GdAu$_2$Zn$_3$ in P6/mmm by r²SCAN => wavelength (dip in reflectance) 430 nm, reflectance (dip in reflectance) 42 %
Na$_4$H$_2$O$_2$BrCl in Pm by EV93 => mean electronic relative permittivity 2.408, long-wavelength refractive index (mean over directions) 1.552